{"formula": "Ca₄RuZn", "sg": "C2/c, no. 15", "xc": "r2SCAN", "ρλ product along the least favorable axis [×10⁻¹⁶ Ω m²]": 29.0}
{"formula": "Cu₃B₇O₁₃I boracite", "xc": "r2SCAN", "energy above the convex hull [meV/atom]": 14, "atomisation energy per atom [eV per atom]": 5.94, "mass per unit volume [g/cm^3]": 4.61, "E_form (SOC) [eV per atom]": -2.051, "experiment": "density = 4.608 g/cm³ (cubic boracite, X-ray density, X-ray diffraction)"}
{"formula": "Hg₂Cd₄SeTe₅", "sg": "P3m1, no. 156", "xc": "Stillinger-Weber (force field)", "single-crystal elastic constant C44 [GPa]": 16.98, "Poisson's ratio (Voigt–Reuss–Hill average)": 0.313, "longitudinal acoustic velocity (polycrystalline average) [km s⁻¹]": 3.232, "aggregate shear-wave velocity VS [km s⁻¹]": 1.687, "Debye characteristic temperature from elastic data [K]": 175.4}
{"formula": "Ca₄AsPO", "sg": "I4mm, no. 107", "xc": "r2SCAN", "Fröhlich α (electrons)": 1.25, "polaronic binding energy of a conduction electron [meV]": 45, "polaron-renormalized electron effective mass [mₑ]": 0.41, "valence-band Fröhlich constant": 1.83, "hole polaron binding energy [meV]": 66, "m* (hole polaron) [mₑ]": 1.2}
{"formula": "InCrF₃", "sg": "C2/m, no. 12", "xc": "r2SCAN+U+rVV10", "elastic stiffness constant C44 [GPa]": 12.4, "elastic stiffness constant C55 [GPa]": 5.5, "elastic stiffness constant C66 [GPa]": 16.3, "elastic stiffness constant C15 [GPa]": 3.8, "elastic stiffness constant C25 [GPa]": 3.0, "elastic stiffness constant C35 [GPa]": 2.0}
{"formula": "MoWNb2S4Se4", "sg": "Pmm2", "xc": "r2SCAN", "density of states within about 0.4 eV of the Fermi energy [states/eV per atom]": 0.439}
{"formula": "La₂NiO₂", "sg": "I4/mmm, no. 139", "xc": "r2SCAN", "remark": "doubtful: the cell's symmetry or starting geometry may have kept it from a lower structure", "density of states within about 0.2 eV of the Fermi energy [states/eV per atom]": 0.334, "spin polarization around the Fermi energy [%]": -4.79, "largest local spin magnetic moment μ_spin [μ_B]": 0.892}
{"formula": "ZnMoN₂", "sg": "P6₃/mmc, no. 194", "xc": "PBEsol", "cell volume per atom [Å³/atom]": 9.6}
{"formula": "cubic KCl(100)/hexagonal WSe₂(0001)", "xc": "r2SCAN+rVV10", "work of separation [J m-2]": 0.227, "shortest film–substrate distance [Å]": 3.53, "interface dipole Δ [eV]": -0.209}
{"formula": "Ta₄BN", "sg": "I4̄m2, no. 119", "xc": "SevenNet-l3i5 (machine-learned potential)", "VRH shear modulus G [GPa]": 74.68, "Young's modulus (Voigt–Reuss–Hill average) [GPa]": 201.6, "single-crystal elastic constant C11 [GPa]": 386.3, "single-crystal elastic constant C12 [GPa]": 144.2, "single-crystal elastic constant C13 [GPa]": 154.6, "single-crystal elastic constant C33 [GPa]": 334.2}
{"formula": "Ti₃Ta₂Nb₂", "sg": "C2/m, no. 12", "xc": "r2SCAN", "interband ε2 at 0.5 eV": 105, "interband ε2 at 0.75 eV": 60, "interband ε2 at 1 eV": 39, "interband ε2 at 1.25 eV": 31, "interband ε2 at 1.5 eV": 18, "interband ε2 at 2 eV": 11}
{"formula": "Ca₆Cu₃N₅", "sg": "P4₂mc, no. 105", "xc": "r2SCAN", "CBM effective mass [mₑ]": 0.70}
{"formula": "MgSc₂SiO₆", "sg": "P2₁/c, no. 14", "xc": "r2SCAN", "net magnetization [μ_B/atom]": 0.00}
{"formula": "H2Te", "sg": "P21/m", "xc": "r2SCAN+rVV10", "1s orbital population per H atom (occupied states)": 1.0, "occupied H 1s band centre relative to EF [eV]": -5.97, "5s orbital population per Te atom (occupied states)": 1.9, "occupied Te 5s band centre relative to EF [eV]": -11.30, "5p orbital population per Te atom (occupied states)": 4.0, "occupied Te 5p band centre relative to EF [eV]": -2.90}
{"formula": "Cd2ZnTe3", "sg": "Cc", "xc": "r2SCAN+rVV10", "mean Cd Bader volume [Å3]": 24.4, "mean Zn Bader volume [Å3]": 17.1, "mean Te Bader volume [Å3]": 42.6}
{"formula": "ScNbO₄", "sg": "C2/m, no. 12", "xc": "r2SCAN", "mean on-site interatomic force constant (IFC) for Sc [N/m]": 265, "mean on-site interatomic force constant (IFC) for Nb [N/m]": 550, "mean on-site interatomic force constant (IFC) for O [N/m]": 222}
{"formula": "CrVO4-type TiPO₄", "case": "gap: HSE06, wavelength: 193, thickness: 500", "xc": "r2SCAN+U with independent particles and HSE06's gap", "optical absorption coefficient α at 193 nm [per μm]": 36.11, "theoretical maximum solar cell efficiency for a film 500 nm thick [%]": 1.0, "ε∞ (IPA)": 3.29, "Abbe number (νd)": 35.4}
{"formula": "Be₂CoF₆", "sg": "C2/c, no. 15", "xc": "r2SCAN+U", "electron density-of-states effective mass [mₑ]": 49, "300 K effective density of conduction-band states NC [cm^-3]": 8.5e+21, "energy offset of the next same-spin conduction band [eV]": 0.84, "m*_DOS,h [mₑ]": 41, "valence-band effective DOS at 300 K [cm^-3]": 6.5e+21, "VB1–VB2 splitting in the spin channel of the VBM [eV]": 0.10}
{"formula": "YAsS", "sg": "Pnma, no. 62", "xc": "r2SCAN", "shortest As–As distance [Å]": 2.54, "nearest-neighbour Y–S distance [Å]": 2.79}
{"formula": "Ba₂Ag₄Sn₅", "sg": "Immm, no. 71", "xc": "r2SCAN", "ρλ product along the least favorable axis [×10⁻¹⁶ Ω m²]": 30.0}
{"formula": "BaLa₂Ta₂N₆", "sg": "I4/mmm, no. 139", "xc": "r2SCAN", "⟨ωph⟩ [cm^-1]": 301, "Debye temperature ΘD based on the mean phonon frequency ⟨ω⟩ [K]": 577, "max. phononic bandgap width [cm^-1]": 75, "zero-point energy (ZPE) [meV/atom]": 55.9, "heat capacity per unit mass at constant volume and 298 K [kJ/(kg K)]": 0.259}
{"formula": "C₁₂H₁₅ClN₂O₅", "sg": "P1̄, no. 2", "xc": "r2SCAN+rVV10", "electron mass 15° off the [11̄1̄] direction [mₑ]": 15, "conduction-band effective mass at 22° from the a axis [mₑ]": 20}
{"formula": "Nb₁₄WIr", "sg": "Cmmm, no. 65", "xc": "r2SCAN", "plasma frequency [eV]": 5.94, "vF,rms [×10⁵ m/s]": 4.91, "electrical resistivity times electron MFP [×10⁻¹⁶ Ω m²]": 7.44, "ωp,min [eV]": 5.00, "largest principal value of ωp [eV]": 7.04, "product of bulk resistivity and mean free path (ρ0λ) along the optimal axis [×10⁻¹⁶ Ω m²]": 5.30}
{"formula": "Zr2Fe2Rh2GaAl", "sg": "P-4m2", "xc": "r2SCAN", "Zr 4d partial density of states at the Fermi level per eV per Zr atom": 0.25, "Fe 3d partial density of states at the Fermi level per eV per Fe atom": 0.58, "Rh 4d partial density of states at the Fermi level per eV per Rh atom": 0.29, "Ga 4s partial density of states at the Fermi level per eV per Ga atom": 0.017, "Ga 4p partial density of states at the Fermi level per eV per Ga atom": 0.18, "Al 3p partial density of states at the Fermi level per eV per Al atom": 0.26}